| compound | functional | remark | result |
|---|---|---|---|
| Pt₂Si(101) (ThH2 structure) covered by Ni(001) | r²SCAN+rVV10 | this method failed its lab check | work of separation 3.39 J/m²; work of adhesion (at most twice the metal's surface energy) 3.39 J/m²; contact angle 81 degrees |
| PtCoO₂(0001) (R3̄m) with a Mo₂N(101) (I4₁/amd) overlayer | r²SCAN+rVV10 | - | work of separation 6.54 J/m²; shortest distance across 2.43 Å; contact potential -1.71 eV |
| Ibam SiS2(010) on P4/nmm AgLaOS(001) | r²SCAN+rVV10 | - | work of separation 0.454 J/m²; shortest distance across 2.52 Å; interface dipole -0.823 eV |
| Ce(001) on TiN(001) (rock salt structure) | r²SCAN+rVV10 | - | work of separation 2.12 J/m²; work of adhesion (at most twice the metal's surface energy) 2.12 J/m²; contact angle 63.3 degrees; spacing 2.51 Å |
| Pnma InSbS3(001) on I4/mmm Ba4Sb2O(001) | r²SCAN+rVV10 | - | work of separation 0.656 J/m²; shortest distance across 2.73 Å; interface dipole 1.18 eV |
| TaN(100) (Fm3̄m) with a LiPd(101̄0) (P6̄m2) overlayer | r²SCAN+rVV10 | - | work of separation 2.31 J/m²; shortest distance across 2.15 Å; contact potential 1.40 eV |
| I-42d ZnSnP2(110) on Amm2 BaTiO3(010) | r²SCAN+rVV10 | - | work of separation 1.14 J/m²; shortest distance across 2.08 Å; interface dipole 1.84 eV |
| Pmmn Cu3Ge(001) on Fm-3m CoSi2(111) | r²SCAN+rVV10 | - | work of separation 2.24 J/m²; shortest distance across 2.25 Å; contact potential -0.57 eV |
| Nb₂AlC(0001) (P6₃/mmc) with a Sr(0001) (P6₃/mmc) overlayer | r²SCAN+rVV10 | - | work of separation 2.08 J/m²; shortest distance across 3.14 Å; contact potential -1.96 eV |
| CuInSe₂(101) (I4̄2d) with an Al₂O₃(011̄2) (R3̄c) overlayer | r²SCAN+rVV10 | - | work of separation 0.459 J/m²; shortest distance across 2.22 Å; interface dipole -0.941 eV |
| BaTiF₆(011̄2) (R3̄m) with a RbLuS₂(101̄4) (R3̄m) overlayer | r²SCAN+rVV10 | - | work of separation 0.69 J/m²; shortest distance across 2.10 Å; interface dipole -0.19 eV |
| AlP(110) (F4̄3m) with a La₂Hf₂O₇(110) (Fd3̄m) overlayer | r²SCAN+rVV10 | - | work of separation 1.18 J/m²; shortest distance across 1.78 Å; interface dipole -1.77 eV |